DFT results

BaPbF4 (space group P4/mmm) by DFT (PBEsol) -> hole effective mass (harmonic mean over directions) 2.709 m_e, G_VRH 24.62 GPa, Young's modulus (Voigt–Reuss–Hill average) 66.06 GPa, elastic stiffness coefficient c11 103.3 GPa, elastic stiffness coefficient c12 53.42 GPa